{"compound": "K4NaNi3F12", "space_group": "Im-3m", "method": "r2SCAN+U", "states at the Fermi level [per eV per atom]": 0.22}
{"compound": "AuRu2Y5", "space_group": "Fmmm, No. 69", "system": "Pd at the Au position (Pd_Au), 1 out of 4", "method": "r2SCAN meta-GGA", "lattice constant a [Å]": 10.69, "lattice constant b [Å]": 10.72, "lattice constant c [Å]": 13.50, "mean distance from the doped site to its 10 nearest neighbours [Å]": 3.234, "change in volume per atom [%]": -0.328}
{"compound": "Zn2CdCu3S6", "space_group": "P3m1, No. 156", "method": "MACE-MPA-0 (machine-learned potential)", "lowest optical phonon at the zone centre (negative if imaginary) [cm⁻¹]": 30.13}
{"compound": "NiRu4Ir", "space_group": "Amm2", "method": "r2SCAN meta-GGA", "bulk modulus [GPa]": 325}
{"compound": "Ti3FeRh2", "space_group": "P4/mmm", "system": "(110) surface, 4.1 Å film", "method": "DFT (PBEsol)", "surface energy [J/m2]": 2.22}
{"compound": "gallium sesquioxide", "space_group": "Pnma, No. 62", "system": "+0.75% [100] uniaxial strain", "method": "TPSSh", "calculated smallest direct gap [eV]": 2.768, "expt.": "unstrained Ga2O3 (β, monoclinic, C2/m): smallest direct gap = 4.76 eV"}
{"compound": "RbLi2BO3", "space_group": "Pnma", "method": "r2SCAN+rVV10", "volume [Å³/atom]": 11.9}
{"compound": "Sn4Cu4Ca3", "space_group": "Immm, No. 71", "method": "r2SCAN meta-GGA", "unscreened plasma energy of free electrons [eV]": 3.89, "least unscreened plasma energy over polarisations [eV]": 3.52, "lowest plasmon [eV]": 13.33, "sunlight absorbed by an opaque piece [%]": 47, "daylight through a 10 nm film [%]": 34, "width of hyperbolic range [eV]": 0.00}
{"compound": "iron thiogallate", "space_group": "I-42m, No. 121", "system": "600 K", "method": "r2SCAN meta-GGA", "lattice thermal conductivity [W/(m K)]": 7.4, "isotopically pure lattice thermal conductivity [W/(m K)]": 7.4, "lattice thermal conductivity in 100 nm grains [W/(m K)]": 4.2, "lattice thermal diffusivity [mm²/s]": 3.9, "isochoric heat capacity [MJ/(m³ K)]": 1.91, "heat capacity weighted anharmonic linewidth percent of frequency": 1.7}
{"compound": "GaInZnTe4", "space_group": "I-4, No. 82", "system": "600 K", "method": "r2SCAN+rVV10", "frequency below which heat is carried (50%) [cm-1]": 28, "frequency below which heat is carried (90%) [cm-1]": 58}
{"compound": "ScTlSe2", "space_group": "R-3m, No. 166", "method": "r2SCAN+rVV10", "mean on site force constant (Tl) [N/m]": 27, "mean on site force constant (Sc) [N/m]": 106, "mean on site force constant (Se) [N/m]": 88}
{"compound": "BaNiGa2", "space_group": "Cmcm", "system": "Ag substituting for Ni, 1 in 8", "method": "r2SCAN meta-GGA", "substitution energy [eV]": 0.50}
{"compound": "ordered Rb0.5Na0.5GaCl4", "space_group": "R-3, No. 148", "method": "r2SCAN+rVV10", "quadrupole coupling size (Na) [MHz]": 0.202, "highest NQR line (Na) [MHz]": 0.101, "field gradient Vzz (Ga) [×10²¹ V/m²]": -0.20, "field gradient's asymmetry (Ga)": 0.00, "quadrupole coupling size (Ga) [MHz]": 0.838, "highest NQR line (Ga) [MHz]": 0.419}
{"compound": "ordered Cs0.5K0.5CaBi", "space_group": "P4mm, No. 99", "method": "r2SCAN meta-GGA", "volume [Å³/atom]": 43.6}
{"compound": "TiSi(210) (FeB type)–AgMg(110) interface", "method": "r2SCAN+rVV10", "work of separation [J/m²]": 1.93, "work of adhesion (at most twice the metal's surface energy) [J/m²]": 1.93, "contact angle [degrees]": 40, "spacing [Å]": 1.95}
{"compound": "CoRh2PtAl4", "space_group": "R-3m", "method": "r2SCAN meta-GGA", "states at Fermi level with spin-orbit coupling [per eV per atom]": 0.21, "cohesive energy with spin-orbit coupling [eV/atom]": 5.28}
{"compound": "Ag3PSe4", "space_group": "Pmn21", "method": "r2SCAN meta-GGA", "vibrational free energy (50 K) [meV/atom]": 24, "vibrational free energy (100 K) [meV/atom]": 16, "vibrational free energy (200 K) [meV/atom]": -13, "vibrational free energy (298 K) [meV/atom]": -52, "vibrational free energy (600 K) [meV/atom]": -218, "vibrational free energy (1000 K) [meV/atom]": -496}
{"compound": "Pd3Zr electrode on a-SiO2", "method": "r2SCAN meta-GGA", "remark": "a learned potential made the glass", "effective work function [eV]": 4.24, "work function of the parted electrode [eV]": 4.21, "unrelaxed work of separation [J/m²]": 0.953}
{"compound": "UFe2Si2", "space_group": "I4/mmm", "method": "r2SCAN meta-GGA", "states at the Fermi level per eV per atom of its element (U 6d)": 0.32, "states at the Fermi level per eV per atom of its element (U 5f)": 0.74, "states at the Fermi level per eV per atom of its element (Fe 3d)": 0.46, "states at the Fermi level per eV per atom of its element (Si 3p)": 0.14}
{"compound": "ScHCl", "space_group": "R-3m, No. 166", "system": "2D sheet, 2-layer stack", "method": "r2SCAN+D3(BJ)", "cleavage energy [J/m2]": 0.30}
{"compound": "YMg2In", "space_group": "P4/mmm", "method": "r2SCAN meta-GGA", "states at the Fermi level per eV per atom of its element (Y 4d)": 1.01, "states at the Fermi level per eV per atom of its element (In 5s)": 0.010, "states at the Fermi level per eV per atom of its element (In 5p)": 0.57}
{"compound": "α-tin(II) oxide", "space_group": "P4/nmm, No. 129", "system": "Na–Y defect pair (Na_Sn–Y_Sn)", "method": "HSE06 hybrid DFT", "net spin moment (charge 0) [μB]": 0}
{"compound": "bismuth oxyselenide", "space_group": "I4/mmm, No. 139", "method": "DD-PBE0", "calculated band gap [eV]": 0.97}
{"compound": "ZnSb", "space_group": "P21/c", "method": "r2SCAN+rVV10", "elastic constant (C44) [GPa]": 44.9, "elastic constant (C55) [GPa]": 32.2, "elastic constant (C66) [GPa]": 16.8, "elastic constant (C15) [GPa]": 7.0, "elastic constant (C25) [GPa]": 7.8, "elastic constant (C35) [GPa]": 2.2}